First-principles data

When K4CdV5O15Cl (P4, no. 75) is calculated with r²SCAN, the conduction-band Fröhlich electron–phonon coupling constant is 14.2, the Fröhlich coupling constant α for holes is 12.1 and the effective longitudinal optical phonon frequency is 36 meV.
When BaZnOTe (P6_3mc, no. 186) is calculated with r²SCAN+rVV10 and r²SCAN, the conduction-band Fröhlich electron–phonon coupling constant is 0.962, the electron polaron binding energy Ep is 29 meV, the polaronic electron mass is 0.23 mₑ, the Fröhlich coupling constant α for holes is 1.58, the E_bind of the hole polaron is 48 meV and the m_pol (holes) is 0.90 mₑ.
When Ti3SnO8 (P2, no. 3) is calculated with r²SCAN, the conduction-band Fröhlich electron–phonon coupling constant is 2.55, the electron polaron binding energy Ep is 228 meV, the polaronic electron mass is 3.1 mₑ, the Fröhlich coupling constant α for holes is 3.30 and the E_bind of the hole polaron is 298 meV.
We ran r²SCAN on Cu2InAlS4 (I-4, no. 82) and found that its conduction-band Fröhlich electron–phonon coupling constant is 0.319, its electron polaron binding energy Ep is 13 meV, its polaronic electron mass is 0.21 mₑ, its Fröhlich coupling constant α for holes is 0.882, its E_bind of the hole polaron is 35 meV and its effective longitudinal optical phonon frequency is 39 meV.
We ran r²SCAN+rVV10 and r²SCAN on RhTe6I3 (R-3c) and found that its conduction-band Fröhlich electron–phonon coupling constant is 0.604, its electron polaron binding energy Ep is 8.8 meV, its polaronic electron mass is 0.29 mₑ and its effective longitudinal optical phonon frequency is 14 meV.
We ran r²SCAN on Y4O4S3 (Amm2, no. 38) and found that its conduction-band Fröhlich electron–phonon coupling constant is 1.78, its electron polaron binding energy Ep is 88 meV, its polaronic electron mass is 0.64 mₑ, its Fröhlich coupling constant α for holes is 2.27, its E_bind of the hole polaron is 110 meV and its m_pol (holes) is 1.6 mₑ.
When holmium oxysulfide (P-3m1, no. 164) is calculated with r²SCAN, the conduction-band Fröhlich electron–phonon coupling constant is 1.66, the electron polaron binding energy Ep is 99 meV, the polaronic electron mass is 0.89 mₑ, the Fröhlich coupling constant α for holes is 2.34 and the E_bind of the hole polaron is 141 meV.
We ran r²SCAN+rVV10 and r²SCAN on MgZn4Te5 (P3m1, no. 156) and found that its conduction-band Fröhlich electron–phonon coupling constant is 0.300, its electron polaron binding energy Ep is 8.1 meV, its polaronic electron mass is 0.14 mₑ, its Fröhlich coupling constant α for holes is 0.844 and its E_bind of the hole polaron is 23 meV.
We ran r²SCAN+rVV10 and r²SCAN on Bi2S3 (C2/m) and found that its conduction-band Fröhlich electron–phonon coupling constant is 0.707, its electron polaron binding energy Ep is 20 meV, its polaronic electron mass is 0.23 mₑ, its Fröhlich coupling constant α for holes is 1.57, its E_bind of the hole polaron is 45 meV and its m_pol (holes) is 1.3 mₑ.
When cadmium(II) sulfide (P6_3mc, no. 186) is calculated with r²SCAN+rVV10 and r²SCAN, the conduction-band Fröhlich electron–phonon coupling constant is 0.528, the electron polaron binding energy Ep is 20 meV, the polaronic electron mass is 0.17 mₑ, the Fröhlich coupling constant α for holes is 1.27, the E_bind of the hole polaron is 48 meV and the m_pol (holes) is 1.4 mₑ.
We ran r²SCAN on chalcopyrite cadmium germanium diphosphide (I-42d, no. 122) and found that its conduction-band Fröhlich electron–phonon coupling constant is 0.103, its electron polaron binding energy Ep is 4.0 meV, its polaronic electron mass is 0.11 mₑ, its Fröhlich coupling constant α for holes is 0.167, its E_bind of the hole polaron is 6.5 meV and its effective longitudinal optical phonon frequency is 39 meV.
When LiB6C (Amm2, no. 38) is calculated with r²SCAN, the conduction-band Fröhlich electron–phonon coupling constant is 0.203, the electron polaron binding energy Ep is 11 meV, the polaronic electron mass is 0.32 mₑ and the effective longitudinal optical phonon frequency is 52 meV.
We ran r²SCAN on Ag3MoO3F3 (R3) and found that its conduction-band Fröhlich electron–phonon coupling constant is 4.52, its electron polaron binding energy Ep is 135 meV, its Fröhlich coupling constant α for holes is 8.83 and its effective longitudinal optical phonon frequency is 29 meV.
When BaSbO(BO3) (Pnma, no. 62) is calculated with r²SCAN, the conduction-band Fröhlich electron–phonon coupling constant is 4.90, the electron polaron binding energy Ep is 182 meV, the polaronic electron mass is 3.4 mₑ and the effective longitudinal optical phonon frequency is 35 meV.
We ran r²SCAN on CaYAlO4 (I4mm) and found that its conduction-band Fröhlich electron–phonon coupling constant is 2.45, its electron polaron binding energy Ep is 172 meV, its polaronic electron mass is 0.98 mₑ, its Fröhlich coupling constant α for holes is 3.82, its E_bind of the hole polaron is 282 meV and its effective longitudinal optical phonon frequency is 68 meV.
When CaMgTe2 (R-3m, no. 166) is calculated with r²SCAN+rVV10 and r²SCAN, the conduction-band Fröhlich electron–phonon coupling constant is 1.20, the electron polaron binding energy Ep is 37 meV, the polaronic electron mass is 0.48 mₑ, the Fröhlich coupling constant α for holes is 1.29, the E_bind of the hole polaron is 39 meV and the m_pol (holes) is 0.58 mₑ.